DFT results

Crystal & Symmetry & Method & Result \\
\hline
monoclinic Mg3Rh & C2/m & r²SCAN & volume of the conventional unit cell (16 atoms) 290.1 Å³ \\
tetragonal RaAgSF & P4/nmm & PET-MAD-S 1.6 (machine-learned potential) & unit cell volume (Z = 2) 184.5 Å³ \\
Mo6Ge2P & P-62m & PET-OMat-S (machine-learned potential) & unit cell volume (Z = 1) 134.8 Å³ \\
trigonal Ga4SiAs4 & P31m & r²SCAN & cell volume V (18 atoms) 404.5 Å³ \\
AgAuCuSn & P21/m & r²SCAN & unit cell volume (8 atoms) 141.3 Å³; volume per atom 17.67 Å³ \\
tetragonal Fe2CoNi2 & I4mm & PBEsol & unit cell volume 109.2 Å³; number of formula units Z 2 \\
trigonal NbTiMoTe6 & P3m1 & rVV10 & unit-cell volume 247.4 Å³; number of atoms in the cell 9 \\
cubic AuCr4Se8 & F-43m & r²SCAN & cell volume (52 atoms) 1134 Å³ \\